DFT results

tetragonal GaV$_{2}$Ta (space group P4/mmm, tetragonal) by r2SCAN => DOS(E$_{F}$) 0.30 per eV per atom
La3Rh4Sn4 (space group Immm) by r2SCAN => DOS(E$_{F}$) 0.42 per eV per atom
tetragonal CuFeHfSc (space group P4mm, tetragonal) by r2SCAN => DOS(E$_{F}$) 0.70 per eV per atom
orthorhombic ZnCu$_{6}$Mg$_{5}$ (space group Immm, orthorhombic) by r2SCAN => DOS(E$_{F}$) 0.26 per eV per atom
Ti3Rh4Zn (space group R-3m) by r2SCAN => DOS(E$_{F}$) 1.15 per eV per atom
TiIrGe (space group Ima2) by r2SCAN => DOS(E$_{F}$) 0.67 per eV per atom
cubic InAuPdNi (space group F$\bar{4}$3m, cubic) by r2SCAN => DOS(E$_{F}$) 0.47 per eV per atom
orthorhombic Am$_{2}$Se$_{2}$S (space group Cmcm, orthorhombic) by r2SCAN+rVV10 => DOS(E$_{F}$) 0.86 per eV per atom